DFT results

Within r²SCAN, trigonal BaYPt2Ga2 (P-3m1) is found to have an E_above_hull of 38 meV/atom, a cohesive energy (E_coh) of 4.89 eV per atom, an electronic DOS g(E_F) of 0.56 per eV per atom, a band-structure Sommerfeld coefficient γ_band of 7.92 mJ/(mol K²), a mass density of 9.00 g/cm³ and a ΔE_f with SOC of -1.009 eV per atom.
Within r²SCAN, orthorhombic La2Ag3Ga (Imm2) is found to have an E_above_hull of 83 meV/atom, a cohesive energy (E_coh) of 3.57 eV per atom, an electronic DOS g(E_F) of 0.66 per eV per atom, a band-structure Sommerfeld coefficient γ_band of 9.36 mJ/(mol K²) and a mass density of 7.33 g/cm³.
orthorhombic Ni6Cu5As (Immm) was studied in r²SCAN, where its E_above_hull equals 43 meV/atom, its cohesive energy (E_coh) equals 4.21 eV per atom, its electronic DOS g(E_F) equals 0.44 per eV per atom, its band-structure Sommerfeld coefficient γ_band equals 12.5 mJ/(mol K²) and its mass density equals 9.29 g/cm³.
tetragonal TiNbSi2Sb2 (P4mm) was studied in r²SCAN, where its E_above_hull equals 24 meV/atom, its cohesive energy (E_coh) equals 4.73 eV per atom, its electronic DOS g(E_F) equals 0.31 per eV per atom, its band-structure Sommerfeld coefficient γ_band equals 4.32 mJ/(mol K²), its mass density equals 6.74 g/cm³ and its ΔE_f with SOC equals -0.476 eV per atom.
Within r²SCAN, La9In4 (I4/m) is found to have an E_above_hull of 23 meV/atom, a cohesive energy (E_coh) of 3.90 eV per atom, an electronic DOS g(E_F) of 1.08 per eV per atom, a band-structure Sommerfeld coefficient γ_band of 33.1 mJ/(mol K²) and a mass density of 6.42 g/cm³.
Within r2SCAN+U, SrAc3Fe4O12 (Amm2) is found to have an E_above_hull of 5 meV/atom, an electronic DOS g(E_F) of 0.10 per eV per atom, a band-structure Sommerfeld coefficient γ_band of 4.8 mJ/(mol K²), a mass density of 7.93 g/cm³ and a ΔE_f with SOC of -2.689 eV per atom.
Within r²SCAN, tetragonal LaMg4Si2 (P42/mnm) is found to have an E_above_hull of 43 meV/atom, a cohesive energy (E_coh) of 3.21 eV per atom, an electronic DOS g(E_F) of 0.33 per eV per atom, a band-structure Sommerfeld coefficient γ_band of 5.39 mJ/(mol K²) and a mass density of 3.18 g/cm³.
Within r²SCAN, hexagonal SrGa3 (P63/mmc) is found to have an E_above_hull of 121 meV/atom, a cohesive energy (E_coh) of 2.98 eV per atom, an electronic DOS g(E_F) of 0.48 per eV per atom, a band-structure Sommerfeld coefficient γ_band of 4.52 mJ/(mol K²) and a mass density of 5.30 g/cm³.